r2SCAN gives Ca6 Mg1 Zn2 [Immm, #71] a g(E_F) of 0.97 per eV per atom.
PBEsol predicts that ordered Be₂MgSe₀.₅Te₂.₅ [Cm, #8] (remark: doubtful) has a CBM effective mass of 0.38 mₑ.
r2SCAN+rVV10 shifted to the HSE06 gap predicts that P5 Sb1 [Cm, #8] has a refractive index at 589 nm approximately along c* of 3.07, a refractive index at 589 nm for light polarized at 6° to a of 3.94 and a refractive index n along [010] at λ = 589 nm of 4.02.
PBEsol+SOC predicts that Pd3Te2 [Cmcm] has a ħω_max of 24 meV.
r2SCAN+D3 predicts that scheelite-type EuWO₄ (remark: D3 may have made this false) has a unit-cell parameter a of 5.358 Å and a c lattice constant of 11.662 Å. As measured, EuWO4 (I41/a) has a = 5.411, c = 11.936 Å (scheelite type).
r2SCAN+rVV10 with HSE06 band edges gives fcc Au(110) on tetragonal ZnSiAs₂(101) (remark: this method failed a lab check: a barrier's change between two metals on one substrate) an n-type Schottky barrier height of 1.28 eV and a p-type Schottky barrier height of 0.414 eV.
r2SCAN gives Zn2InCr3S8 [R-3m] (at 300 K) a 50% thermal conductivity accumulation frequency at 100 nm grain size of 71 1/cm and a 90% thermal conductivity accumulation frequency at 100 nm grain size of 205 1/cm.
r2SCAN+U gives tokyoite (Ba₂MnV₂O₈(OH)) an elastic stiffness C44 of 36.2 GPa, an elastic stiffness C55 of 35.7 GPa, an elastic stiffness C66 of 43.8 GPa, an elastic stiffness C15 of -17.2 GPa, an elastic stiffness C25 of -4.7 GPa and an elastic stiffness C35 of -2.5 GPa.
r2SCAN+rVV10 gives amorphous Hf83Pb12Si5 oxide (remark: a learned potential made the glass) a density d of 8.89 g/cm3.
r2SCAN predicts that Ge3 Mg2 Rh2 [C2/m, #12] has a bulk modulus B_0 of 115 GPa.
r2SCAN gives Al5 Ca1 Sc4 [P4/mmm, #123] a rigidity modulus of 41.3 GPa, an E of 103 GPa, a Poisson ratio (ν) of 0.25, a ρ_calc of 2.91 g/cm3, a bulk modulus of 69.2 GPa and an A_U of 5.9.
DD-r2SCANH predicts that Br2 Cl3 I1 K2 S1 [Fmm2, #42] has a computed E_g (direct) of 3.079 eV.
HSE06 gives a Rb1 S4 Tl1 Y2(112̄0) slab [P6̄m2, #187] (6.0 Å film) a computed E_g (direct) of 2.838 eV.
r2SCAN gives CaBi2InO6 [R3] an EFG V_zz (Ca) of 1.77 ×10²¹ V/m², a η of the EFG at Ca of 0.00, a magnitude of C_Q(Ca) of 1.74 MHz, a maximum calcium nuclear quadrupole resonance (NQR) frequency of 0.373 MHz, an EFG V_zz (In) of 4.79 ×10²¹ V/m² and a η of the EFG at In of 0.00.
PBEsol+DMFT gives Rh1 Ta1 [P4/mmm, #123] a largest screened d-shell local moment in the paramagnetic phase of 0.056 Bohr magnetons, a largest instantaneous d-shell moment m_inst of 1.253 Bohr magnetons and a quasiparticle mass enhancement of 1.035.
r2SCAN predicts that Co2 Ni2 V1 [C2/m, #12] has a saturation magnetization of 0.76 T and a DOS spin polarization at E_F of -50 %.
r2SCAN and r2SCAN+rVV10 predicts that Ag6 S8 Ta1 V1 [P4̄m2, #115] (remark: signs depend on the cell's orientation) has an ionic contribution to the electro-optic coefficient r13 of -0.24 pm/V and an ionic contribution to the electro-optic coefficient r51 of -0.20 pm/V.
HSE06 with spin-orbit coupling gives Ca3Hf2O7 [Cmc21] a HSE06+SOC band gap of 6.14 eV, a HSE06 spin splitting at the valence band maximum of 3 meV, a spin splitting at the bottom of the conduction band with the HSE06 hybrid functional of 24 meV, a Rashba parameter at the conduction band minimum (HSE06) of 0.24 eV Å, a fraction of the CBM spin texture along a single axis (HSE06) of 100 % and an overall uniaxial spin fraction at the conduction band minimum in HSE06 of 100 %.
r2SCAN, from the optical spectrum predicts that Mn4 Nb1 Ti5 [P4/mmm, #123] has a free-carrier plasma frequency ω_p of 4.30 eV.
r2SCAN+rVV10 shifted to the HSE06 gap predicts that RbPuCl5 [C2/c] has a refractive index extrapolated to infinite wavelength of 1.80, an electronic dielectric constant of 3.25, a refractive index at a wavelength of 589 nm of 1.86, a Δn (long-wavelength limit) of 0.093, an optical birefringence at 589 nm of 0.097 and a direct absorption edge (α = 1 μm⁻¹) of 2.65 eV.
HSE06 gives F4 Rb2 V1 [I4/mmm, #139] (+1% biaxial strain in the (001) plane) an ε_⊥ (normal to the (001) plane) of -0.567 %.
r2SCAN+SOC predicts that free holes in chalcopyrite CaGeN₂ has a S at carrier concentration 1e+18 cm⁻³ and T = 300 K of 508 μV/K, a S at carrier concentration 1e+19 cm⁻³ and T = 300 K of 312 μV/K, a S at carrier concentration 1e+20 cm⁻³ and T = 300 K of 136 μV/K and a S at carrier concentration 1e+21 cm⁻³ and T = 300 K of 51 μV/K.
r2SCAN+rVV10 gives Ba1 Cs1 Nb1 Se4 [P2₁/m, #11] a CBM effective mass of 1.90 mₑ.
rVV10 predicts that ZrWS2Te2 [P3m1] has a near-Fermi-level density of states (DOS, window half-width ≈ 0.2 eV) of 0.441 states/eV per atom, a G_H of 9.44 GPa, an isotropic Young's modulus in the Voigt–Reuss–Hill (VRH) scheme of 26.24 GPa, an elastic stiffness coefficient c11 of 71.29 GPa, an elastic stiffness coefficient c12 of 56.09 GPa and an elastic stiffness coefficient c13 of 19.94 GPa.